Computed values

Sc2WO6 (P42/mnm)
functional: r²SCAN
one-dimensional r.m.s. amplitude of vibration of scandium atoms at 298 K: 0.072 Å
one-dimensional r.m.s. amplitude of vibration of tungsten atoms at 298 K: 0.058 Å
one-dimensional r.m.s. amplitude of vibration of oxygen atoms at 298 K: 0.076 Å